r2SCAN+rVV10 gives CaSnSb [P4/nmm] a band centre from the Fermi level (filled shells, Sb 5p) of -1.91 eV. r²SCAN predicts that La<sub>2</sub>Au<sub>3</sub>Ga<sub>5</sub> [Ibam] has a field gradient Vzz (La) of 5.45 ×10²¹ V/m², a field gradient's asymmetry (La) of 0.26, a quadrupole coupling size (La) of 27.1 MHz and a highest NQR line (La) of 5.77 MHz. r2SCAN+U shifted to the HSE06 gap predicts that Mn6O7F5 [Cm] has an onset of direct absorption at 1 per μm of 3.00 eV, a computed onset above band gap of 0.02 eV, an onset of direct absorption at 10 per μm of 3.49 eV, a direct absorption at 589 nm of 0.00 per μm and an efficiency of an ideal solar cell 0.5 μm thick by direct absorption of 4.4 %. r²SCAN predicts that DyBi<sub>2</sub>O<sub>4</sub>Cl [P4/mmm] (at 300 K) has a lattice thermal conductivity within one 100 nm grain (a) of 7.0 W/(m K), a lattice thermal conductivity within one 100 nm grain (b) of 7.0 W/(m K) and a lattice thermal conductivity within one 100 nm grain (c) of 0.86 W/(m K).